Computed values

Q: What does GGA-PBEsol give for WTi<sub>3</sub>N<sub>4</sub> (Pmm2)?
A: The lowest Γ-point phonon frequency excluding acoustic modes (imaginary reported as negative) is 202.6 cm⁻¹.

Task: estimate the BEEF-vdW result for TiPtS<sub>2</sub>Se<sub>2</sub> (P-3m1) (under 4.5 GPa).
Answer: lowest Γ-point phonon frequency excluding acoustic modes (imaginary reported as negative) 44.82 cm⁻¹

Task: estimate the GGA-PBEsol result for HgZn4Te4S (I-4).
Answer: lowest Γ-point phonon frequency excluding acoustic modes (imaginary reported as negative) 44.37 cm⁻¹

Q: What does PET-MAD-S 1.6 (machine-learned potential) give for CsRb<sub>2</sub>BiF<sub>6</sub> (R3)?
A: The lowest Γ-point phonon frequency excluding acoustic modes (imaginary reported as negative) is 60.76 cm⁻¹.

Task: estimate the PET-OMat-S (machine-learned potential) result for KRhF6 (R-3) (at 5 GPa).
Answer: lowest Γ-point phonon frequency excluding acoustic modes (imaginary reported as negative) 97.84 cm⁻¹

Task: estimate the PET-OMat-S (machine-learned potential) result for Fe<sub>3</sub>Pt<sub>3</sub>Sb<sub>2</sub>As (P-6) (same cell size and shape as Fe<sub>3</sub>Ni<sub>3</sub>Sb<sub>2</sub>As).
Answer: lowest Γ-point phonon frequency excluding acoustic modes (imaginary reported as negative) -70.29 cm⁻¹

Q: What does PET-OMat-S (machine-learned potential) give for CoGe2 (Pnnm) (on the lattice of IrGe2)?
A: The lowest Γ-point phonon frequency excluding acoustic modes (imaginary reported as negative) is 40.31 cm⁻¹.

Task: estimate the MACE-MPA-0 (machine-learned potential) result for Cu2CdSnSeTe3 (Cm).
Answer: lowest Γ-point phonon frequency excluding acoustic modes (imaginary reported as negative) 44.16 cm⁻¹

Q: What does MACE-MPA-0+D3(BJ) (machine-learned potential) give for cubic SrCl<sub>2</sub> (uniaxial strain ∥ [110]: -1.6%)?
A: The lowest Γ-point phonon frequency excluding acoustic modes (imaginary reported as negative) is 131.3 cm⁻¹.

Task: estimate the PET-OMAD-S (machine-learned potential) result for ScZrN2 (P4/mmm) (-1% uniaxial strain along [110]).
Answer: lowest Γ-point phonon frequency excluding acoustic modes (imaginary reported as negative) 244.3 cm⁻¹

Task: estimate the GGA-PBEsol result for Bi<sub>2</sub>O<sub>2</sub>S (P-3m1) (+2% biaxial strain in (0001), no Poisson relaxation).
Answer: lowest Γ-point phonon frequency excluding acoustic modes (imaginary reported as negative) 63.84 cm⁻¹

Task: estimate the GGA-PBEsol result for RbNbO<sub>3</sub> (R3m).
Answer: lowest Γ-point phonon frequency excluding acoustic modes (imaginary reported as negative) 161.1 cm⁻¹, direction-averaged optical dielectric constant 5.377, long-wavelength index of refraction (isotropic average) 2.319 and birefringence (n<sub>e</sub> − n<sub>o</sub>) -0.123

Task: estimate the PET-OMAD-S (machine-learned potential) result for NiAl<sub>3</sub> (C2/m) (uniaxial strain ∥ [100]: -1%).
Answer: lowest Γ-point phonon frequency excluding acoustic modes (imaginary reported as negative) 114.2 cm⁻¹

Q: What does r2SCAN+rVV10 give for Ge<sub>2</sub>In<sub>2</sub>Te<sub>5</sub> (P-3m1)?
A: The lowest Γ-point phonon frequency excluding acoustic modes (imaginary reported as negative) is 26.84 cm⁻¹.

Q: What does GGA-PBEsol give for sanmartinite (ZnWO<sub>4</sub>) (uniaxial strain ∥ [001]: -1.2%)?
A: The lowest Γ-point phonon frequency excluding acoustic modes (imaginary reported as negative) is 87.38 cm⁻¹, the direction-averaged optical dielectric constant is 5.407 and the long-wavelength index of refraction (isotropic average) is 2.325.
As measured, unstrained ZnWO4 (P2/c) has a refractive index of 2.19 (single crystal, at 633 nm).

Q: What does GGA-PBEsol give for TiMoGe (Pmm2)?
A: The lowest Γ-point phonon frequency excluding acoustic modes (imaginary reported as negative) is 102.9 cm⁻¹.

Q: What does r²SCAN give for Sc<sub>2</sub>GaAl<sub>2</sub>N<sub>5</sub> (R3m)?
A: The lowest Γ-point phonon frequency excluding acoustic modes (imaginary reported as negative) is 114.4 cm⁻¹ and the basal-plane (⊥ c) lattice thermal conductivity at T = 300 K is 10.86 W/mK.

Task: estimate the GGA-PBEsol result for Sn2GePb5 (Cmm2) (+3% biaxial strain in the (001) plane, other dimensions held).
Answer: lowest Γ-point phonon frequency excluding acoustic modes (imaginary reported as negative) 11.95 cm⁻¹

Q: What does GGA-PBEsol give for MgScIrGe (F-43m)?
A: The lowest Γ-point phonon frequency excluding acoustic modes (imaginary reported as negative) is 122.6 cm⁻¹.

Q: What does MACE-MPA-0 (machine-learned potential) give for InGa<sub>4</sub>P<sub>2</sub>As<sub>3</sub> (R3m) (+2.4% biaxial strain in (0001), no Poisson relaxation)?
A: The lowest Γ-point phonon frequency excluding acoustic modes (imaginary reported as negative) is 40.18 cm⁻¹.

Task: estimate the GGA-PBEsol result for PtSbSe (Pmn2<sub>1</sub>).
Answer: lowest Γ-point phonon frequency excluding acoustic modes (imaginary reported as negative) 66.62 cm⁻¹, electron-phonon coupling constant λ 0.510 and electron mean free path λ (300 K) 5.654 nm

Q: What does PET-MAD-S 1.6 (machine-learned potential) give for NaKAuAs (Ama2)?
A: The lowest Γ-point phonon frequency excluding acoustic modes (imaginary reported as negative) is 50.23 cm⁻¹.

Task: estimate the GGA-PBEsol result for monoclinic Cs₃RbLi₂P₂ (Pm) (+1.5% uniaxial strain parallel to [100]).
Answer: lowest Γ-point phonon frequency excluding acoustic modes (imaginary reported as negative) 38.32 cm⁻¹

Task: estimate the MEAM (force field) result for Cr<sub>2</sub>Co (Fd-3m) (-1.5% biaxial strain in (111), no Poisson relaxation).
Answer: lowest Γ-point phonon frequency excluding acoustic modes (imaginary reported as negative) 385.8 cm⁻¹

Q: What does Tersoff (force field) give for 4H-Ge (P6<sub>3</sub>/mmc)?
A: The lowest Γ-point phonon frequency excluding acoustic modes (imaginary reported as negative) is 75.35 cm⁻¹.

Q: What does PET-OMat-S+D3(BJ) (machine-learned potential) give for ZnBiI (Cmcm)?
A: The lowest Γ-point phonon frequency excluding acoustic modes (imaginary reported as negative) is 21.42 cm⁻¹.

Q: What does HSE give for stannite Cu₂ZnGeS₄ (I4̄2m) (+0.8% uniaxial strain parallel to [001])?
A: The lowest Γ-point phonon frequency excluding acoustic modes (imaginary reported as negative) is 82.19 cm⁻¹.

Task: estimate the GGA-PBEsol result for BaP (P-6m2).
Answer: lowest Γ-point phonon frequency excluding acoustic modes (imaginary reported as negative) 87.31 cm⁻¹, Tr(κ<sub>L</sub>)/3 at 300 K 1.934 W/mK, basal-plane (⊥ c) lattice thermal conductivity at T = 300 K 2.131 W/mK, κ<sub>ph</sub> ∥ c at 300 K 1.540 W/mK and isotopically pure lattice thermal conductivity κ<sub>pure</sub> at 300 K, averaged over x, y and z 1.938 W/mK

Task: estimate the GGA-PBEsol result for LaHfP<sub>2</sub> (R-3m).
Answer: lowest Γ-point phonon frequency excluding acoustic modes (imaginary reported as negative) 107.7 cm⁻¹, ρ<sub>ab</sub> (phonon-limited, 300 K) 17.48 uOhm cm, phonon-limited electrical resistivity ρ<sub>c</sub> at 300 K 18.98 uOhm cm, electron-phonon coupling constant λ 0.307 and electron mean free path λ (300 K) 8.933 nm

Q: What does r²SCAN give for CsBr<sub>2</sub> (C2/m)?
A: The lowest Γ-point phonon frequency excluding acoustic modes (imaginary reported as negative) is 16.87 cm⁻¹.

Q: What does GGA-PBEsol give for Cs2LiInCl6 (Fm-3m) (at 1 GPa)?
A: The lowest Γ-point phonon frequency excluding acoustic modes (imaginary reported as negative) is 54.62 cm⁻¹, the direction-averaged optical dielectric constant is 3.303, the long-wavelength index of refraction (isotropic average) is 1.817 and the birefringence (n<sub>e</sub> − n<sub>o</sub>) is 0.000.

Task: estimate the optPBE-vdW result for CaPtLi2 (P4/mmm) (on the lattice of CaPtAu2).
Answer: lowest Γ-point phonon frequency excluding acoustic modes (imaginary reported as negative) -66.18 cm⁻¹